DFT results

Q: What does HSE06+SOC give for Cu2ZnSiTe2Se2 (space group C2, monoclinic)?
A: The 600 K thermoelectric power (TEP) without doping is -556 μV K⁻¹ and the 900 K thermoelectric power (TEP) without doping is -351 μV K⁻¹.

Task: estimate the r²SCAN+SOC result for ordered Ga0.75Al0.25P (space group I-42m, tetragonal).
Answer: intrinsic a-axis thermopower at 900 K -77 μV K⁻¹ and intrinsic Seebeck coefficient along the c axis at 900 K -54 μV K⁻¹

Task: estimate the HSE06+SOC result for tantalum ruthenium boride (Ta3Ru5B2) (space group P4/mbm, tetragonal).
Answer: 300 K thermoelectric power (TEP) without doping -6 μV K⁻¹, 600 K thermoelectric power (TEP) without doping -9 μV K⁻¹ and 900 K thermoelectric power (TEP) without doping -10 μV K⁻¹

Task: estimate the r²SCAN+SOC result for CuMgVO4 (space group Cmcm) (remark: The undoped crystal's own electrons and holes change the coefficient by 10 μV/K or more up to 10¹⁸ per cm³ at 900 K, and the second set's often at heavier doping and lower temperature too. Those values hang on the gap, and on giving electrons and holes the same relaxation time. r2SCAN usually makes a gap too narrow. HSE06 gives these bands a gap of 2.62 eV).
Answer: intrinsic a-axis thermopower at 600 K 468 μV K⁻¹, intrinsic a-axis thermopower at 900 K 408 μV K⁻¹, Sb (undoped, 600 K) 1043 μV K⁻¹, Sb (undoped, 900 K) 752 μV K⁻¹, intrinsic Seebeck coefficient along the c axis at 600 K 51 μV K⁻¹ and intrinsic Seebeck coefficient along the c axis at 900 K -9 μV K⁻¹

Task: estimate the HSE06+SOC result for anti-bixbyite trizinc dinitride.
Answer: 600 K thermoelectric power (TEP) without doping -595 μV K⁻¹ and 900 K thermoelectric power (TEP) without doping -376 μV K⁻¹

Task: estimate the r²SCAN+SOC result for corundum-type indium sulphide (remark: The undoped crystal's own electrons and holes change the coefficient by 10 μV/K or more up to 10¹⁸ per cm³ at 900 K, and the second set's often at heavier doping and lower temperature too. Those values hang on the gap, and on giving electrons and holes the same relaxation time. r2SCAN usually makes a gap too narrow. HSE06 gives these bands a gap of 1.40 eV).
Answer: intrinsic a-axis thermopower at 600 K -662 μV K⁻¹, intrinsic a-axis thermopower at 900 K -446 μV K⁻¹, intrinsic Seebeck coefficient along the c axis at 600 K -654 μV K⁻¹ and intrinsic Seebeck coefficient along the c axis at 900 K -424 μV K⁻¹

Task: estimate the r²SCAN+SOC result for Cu2BeSiSe4 (space group I-42m, tetragonal) (remark: The undoped crystal's own electrons and holes change the coefficient by 10 μV/K or more up to 10¹⁸ per cm³ at 900 K, and the second set's often at heavier doping and lower temperature too. Those values hang on the gap, and on giving electrons and holes the same relaxation time. r2SCAN usually makes a gap too narrow. HSE06 gives these bands a gap of 1.63 eV).
Answer: 600 K thermoelectric power (TEP) without doping -290 μV K⁻¹ and 900 K thermoelectric power (TEP) without doping -216 μV K⁻¹

Task: estimate the HSE06+SOC result for Ba3Mg2Sb4 (space group C2/m).
Answer: zero-doping Seebeck coefficient at room temperature in the third most conductive principal direction 74 μV K⁻¹, zero-doping Seebeck coefficient at 600 K in the third most conductive principal direction 111 μV K⁻¹ and zero-doping Seebeck coefficient at 900 K in the third most conductive principal direction 156 μV K⁻¹

Task: estimate the r²SCAN+SOC result for AgZnInTe3 (space group Cm) (remark: The undoped crystal's own electrons and holes change the coefficient by 10 μV/K or more up to 10¹⁸ per cm³ at 600 K and up to 10¹⁹ at 900 K, and the second set's often at heavier doping and lower temperature too. Those values hang on the gap, and on giving electrons and holes the same relaxation time. r2SCAN usually makes a gap too narrow. HSE06 gives these bands a gap of 0.87 eV).
Answer: zero-doping Seebeck coefficient at room temperature in the third most conductive principal direction -816 μV K⁻¹, zero-doping Seebeck coefficient at 600 K in the third most conductive principal direction -454 μV K⁻¹ and zero-doping Seebeck coefficient at 900 K in the third most conductive principal direction -332 μV K⁻¹

Q: What does r²SCAN+SOC give for Ag2SnGeS4 (space group Pmn2_1, orthorhombic)?
A: The intrinsic a-axis thermopower at 900 K is 325 μV K⁻¹, the Sb (undoped, 900 K) is 379 μV K⁻¹ and the intrinsic Seebeck coefficient along the c axis at 900 K is -857 μV K⁻¹.

Q: What does r²SCAN+SOC give for MgHfPd2Bi2 (space group I-42d) (remark: The undoped crystal's own electrons and holes change the coefficient by 10 μV/K or more up to 10¹⁹ per cm³ at 300 K, up to 10²⁰ at 600 K and up to 10²⁰ at 900 K, and the second set's often at heavier doping and lower temperature too. Those values hang on the overlap, and on giving electrons and holes the same relaxation time. HSE06 gives these bands no gap)?
A: The intrinsic a-axis thermopower at room temperature is 41 μV K⁻¹, the intrinsic a-axis thermopower at 600 K is 29 μV K⁻¹, the intrinsic a-axis thermopower at 900 K is 12 μV K⁻¹, the intrinsic Seebeck coefficient along the c axis at room temperature is 18 μV K⁻¹, the intrinsic Seebeck coefficient along the c axis at 600 K is 32 μV K⁻¹ and the intrinsic Seebeck coefficient along the c axis at 900 K is 40 μV K⁻¹.

Q: What does r²SCAN+SOC give for sodium neptunium oxide (Na5NpO6) (space group C2/m, monoclinic) (remark: The undoped crystal's own electrons and holes change the coefficient by 10 μV/K or more up to 10¹⁹ per cm³ at 900 K, and the second set's often at heavier doping and lower temperature too. Those values hang on the gap, and on giving electrons and holes the same relaxation time. r2SCAN usually makes a gap too narrow. HSE06 gives these bands a gap of 2.94 eV; The holes are so heavy that they may hop rather than move in bands, which the calculation assumes)?
A: The 600 K thermoelectric power (TEP) without doping is 1077 μV K⁻¹ and the 900 K thermoelectric power (TEP) without doping is 747 μV K⁻¹.

Q: What does r²SCAN+SOC give for Sr3Te2S (space group P-3m1, trigonal)?
A: The 900 K thermoelectric power (TEP) without doping is -436 μV K⁻¹.

Task: estimate the r²SCAN+SOC result for ScPt2Si (space group Cmcm) (remark: The undoped crystal's own electrons and holes change the coefficient by 10 μV/K or more up to 10²¹ per cm³ at 300 K, up to 10²¹ at 600 K and up to 10²¹ at 900 K, and the second set's often at heavier doping and lower temperature too. Those values hang on the overlap, and on giving electrons and holes the same relaxation time).
Answer: intrinsic Seebeck coefficient along the c axis at room temperature -3 μV K⁻¹, intrinsic Seebeck coefficient along the c axis at 600 K -10 μV K⁻¹ and intrinsic Seebeck coefficient along the c axis at 900 K -17 μV K⁻¹

Task: estimate the r²SCAN+SOC result for Ba2YGeS5 (space group Cmc2_1, orthorhombic) (remark: The undoped crystal's own electrons and holes change the coefficient by 10 μV/K or more up to 10²¹ per cm³ at 300 K, up to 10²¹ at 600 K and up to 10²¹ at 900 K, and the second set's often at heavier doping and lower temperature too. Those values, of which some even have their sign reversed, hang on the overlap, and on giving electrons and holes the same relaxation time. r2SCAN can close a real gap. HSE06 gives these bands no gap).
Answer: intrinsic Seebeck coefficient along the c axis at room temperature 13 μV K⁻¹, intrinsic Seebeck coefficient along the c axis at 600 K 24 μV K⁻¹ and intrinsic Seebeck coefficient along the c axis at 900 K 32 μV K⁻¹

Q: What does HSE06+SOC give for ordered Ba1.5Ca0.5Ge (space group Ibam, orthorhombic)?
A: The 300 K thermoelectric power (TEP) without doping is -185 μV K⁻¹, the 600 K thermoelectric power (TEP) without doping is -108 μV K⁻¹ and the 900 K thermoelectric power (TEP) without doping is -74 μV K⁻¹.

Q: What does r²SCAN+SOC give for potassium barium uranium oxide (K4BaU3O12) (space group Im-3m, cubic)?
A: The 900 K thermoelectric power (TEP) without doping is 952 μV K⁻¹.

Task: estimate the r²SCAN+SOC result for NdZnSbO (space group P4/nmm) (remark: The undoped crystal's own electrons and holes change the coefficient by 10 μV/K or more up to 10¹⁸ per cm³ at 300 K, up to 10¹⁹ at 600 K and up to 10²⁰ at 900 K, and the second set's often at heavier doping and lower temperature too. Those values, of which some even have their sign reversed, hang on the gap, and on giving electrons and holes the same relaxation time. r2SCAN usually makes a gap too narrow. In the DFT code and without spin-orbit coupling, HSE06 gives these bands a gap of 0.83 eV).
Answer: 300 K thermoelectric power (TEP) without doping -143 μV K⁻¹, 600 K thermoelectric power (TEP) without doping -89 μV K⁻¹ and 900 K thermoelectric power (TEP) without doping -49 μV K⁻¹

Q: What does r²SCAN+SOC give for niobium iridium germanide (NbIrGe) (space group Pnma, orthorhombic) (remark: The undoped crystal's own electrons and holes change the coefficient by 10 μV/K or more up to 10²¹ per cm³ at 300 K, up to 10²¹ at 600 K and up to 10²¹ at 900 K, and the second set's often at heavier doping and lower temperature too. Those values, of which some even have their sign reversed, hang on the overlap, and on giving electrons and holes the same relaxation time)?
A: The 300 K thermoelectric power (TEP) without doping is 1 μV K⁻¹, the 600 K thermoelectric power (TEP) without doping is -1 μV K⁻¹ and the 900 K thermoelectric power (TEP) without doping is -3 μV K⁻¹.

Q: What does r²SCAN+SOC give for orthorhombic zinc monoantimonide (remark: The undoped crystal's own electrons and holes change the coefficient by 10 μV/K or more up to 10¹⁹ per cm³ at 600 K and up to 10¹⁹ at 900 K, and the second set's often at heavier doping and lower temperature too. Those values, of which some even have their sign reversed, hang on the gap, and on giving electrons and holes the same relaxation time. r2SCAN usually makes a gap too narrow. HSE06 gives these bands a gap of 0.57 eV)?
A: The intrinsic a-axis thermopower at room temperature is -142 μV K⁻¹, the intrinsic a-axis thermopower at 600 K is -93 μV K⁻¹, the intrinsic a-axis thermopower at 900 K is -78 μV K⁻¹, the Sb (undoped, 300 K) is -452 μV K⁻¹, the Sb (undoped, 600 K) is -292 μV K⁻¹ and the Sb (undoped, 900 K) is -229 μV K⁻¹.

Task: estimate the HSE06+SOC result for ZrTiSe4 (space group P2/m).
Answer: zero-doping Seebeck coefficient at room temperature in the third most conductive principal direction 61 μV K⁻¹, zero-doping Seebeck coefficient at 600 K in the third most conductive principal direction 209 μV K⁻¹ and zero-doping Seebeck coefficient at 900 K in the third most conductive principal direction 225 μV K⁻¹

Q: What does r²SCAN+SOC give for barium gold arsenide (BaAuAs) (space group P6_3/mmc, hexagonal) (remark: The undoped crystal's own electrons and holes change the coefficient by 10 μV/K or more up to 10²⁰ per cm³ at 300 K, up to 10²⁰ at 600 K and up to 10²⁰ at 900 K, and the second set's often at heavier doping and lower temperature too. Those values, of which some even have their sign reversed, hang on the overlap, and on giving electrons and holes the same relaxation time. r2SCAN can close a real gap)?
A: The 300 K thermoelectric power (TEP) without doping is 15 μV K⁻¹ and the 900 K thermoelectric power (TEP) without doping is -25 μV K⁻¹.

Task: estimate the r²SCAN+SOC result for Ag2HgSiSe2S2 (space group C2, monoclinic) (remark: The undoped crystal's own electrons and holes change the coefficient by 10 μV/K or more up to 10¹⁸ per cm³ at 600 K and up to 10¹⁹ at 900 K, and the second set's often at heavier doping and lower temperature too. Those values, of which some even have their sign reversed, hang on the gap, and on giving electrons and holes the same relaxation time. r2SCAN usually makes a gap too narrow. HSE06 gives these bands a gap of 1.25 eV).
Answer: 600 K thermoelectric power (TEP) without doping -369 μV K⁻¹ and 900 K thermoelectric power (TEP) without doping -261 μV K⁻¹

Task: estimate the r²SCAN+SOC result for Ag2ZnSnTeS3 (space group Cm, monoclinic) (remark: The undoped crystal's own electrons and holes change the coefficient by 10 μV/K or more up to 10¹⁹ per cm³ at 600 K and up to 10²⁰ at 900 K, and the second set's often at heavier doping and lower temperature too. Those values, of which some even have their sign reversed, hang on the gap, and on giving electrons and holes the same relaxation time. r2SCAN usually makes a gap too narrow. HSE06 gives these bands a gap of 0.89 eV).
Answer: 300 K thermoelectric power (TEP) without doping -346 μV K⁻¹, 600 K thermoelectric power (TEP) without doping -162 μV K⁻¹ and 900 K thermoelectric power (TEP) without doping -111 μV K⁻¹